{"formula": "KLu2F7", "sg": "Cmmm", "xc": "MS-PBEl", "cell volume [Å³]": 335.6, "number of formula units Z": 2}
{"formula": "Sr2AuSb", "sg": "P4/mmm", "xc": "DFT (r2SCAN)", "volume of the unit cell (Z = 1) [Å³]": 122.7}